compound  space group  method  result
SrAgF5  C2/c  DFT-r2SCAN  isochoric heat capacity (50 K) 45.5 J/(mol K); isochoric heat capacity (100 K) 93.1 J/(mol K); isochoric heat capacity (200 K) 137.9 J/(mol K); isochoric heat capacity (298 K) 154.7 J/(mol K); isochoric heat capacity (600 K) 169.4 J/(mol K); isochoric heat capacity (1000 K) 172.9 J/(mol K)
Cu6Sn5  -  DFT-r2SCAN  volume change on forming from the elements -5.93 %; heat of formation -40.8 kJ/mol; energy above competing phases 9.1 kJ/mol